Calculated properties

ErPdSb (space group F-43m) by r²SCAN -> C<sub>V</sub>,m at 50 K 31.2 J/(mol K), C<sub>V</sub>,m at 100 K 57.9 J/(mol K), C<sub>V</sub>,m at 200 K 69.9 J/(mol K), C<sub>V</sub>,m at 298 K 72.6 J/(mol K), C<sub>V</sub>,m at 600 K 74.4 J/(mol K), C<sub>V</sub>,m at 1000 K 74.7 J/(mol K)